| Crystal | Space group | Functional | Remark | Magnetic moment per formula unit [μB] |
|---|---|---|---|---|
| NiPt3 | R-3m, rhombohedral | r²SCAN | the magnetic order is undecided | 1.71 |
| CeAu2Cd | Fm-3m | v2-sregTM | - | 1.02 |
| Cs5FeO4 | I-4 | PBE | - | 0.00 |
| MgAlGe | P4/nmm, tetragonal | r²SCAN | - | 0.00 |
| Lu2MgZrO6 | P21/c, monoclinic | HSE06 | - | 0.00 |
| Hf4V5 | I4/mmm, tetragonal | r²SCAN | another spin order may be lower | 8.97 |
| Sr2Sn | P-62m, hexagonal | r2SCAN+rVV10 | - | 0.00 |
| Mn4GaAl5 | C2/m, monoclinic | HSE06 | - | 13.16 |
| LiTa4N3 | R-3m | r²SCAN | - | 0.00 |
| AuAcO2 | R-3m, rhombohedral | r2SCAN+rVV10 | - | 0.00 |
| alpha-KNO3 | Pnma | r2SCANh | - | 0.00 |
| Cu2CdMnCl6 | R3, rhombohedral | PBE | another spin order may be lower | 5.0 |
| CrB | Cmcm, orthorhombic | vdW-DF3-opt2 | - | 0.00 |
| Ge7Te2I10 | P-3m1, trigonal | r2SCAN+rVV10 | - | 0.00 |
| LiCuH2 | R-3m | r²SCAN | - | 0.00 |
| RbNaCuP | Pmmn, orthorhombic | r²SCAN | - | 0.00 |
| Ir3Co4Pt | P4mm | HSE06 | another spin order may be lower | 12.27 |
| LiCu2PS4 | I-42m, tetragonal | HSE06 | - | 0.00 |
| MgMo6S8 | R-3 | PBE | - | 0.00 |
| PbFe2SnO6 | Fm-3m, cubic | r²SCAN | another spin order may be lower | 7.71 |
| Ti3As | Pm-3n, cubic | PBEsol | - | 0.00 |
| RbCuO2 | Cmcm | r2SCAN+U | - | 0.00 |
| KSr2SbI2 | P-3m1, trigonal | r²SCAN | - | 0.00 |
| AlSiAsO5 | C2/c, monoclinic | r²SCAN | - | 0.00 |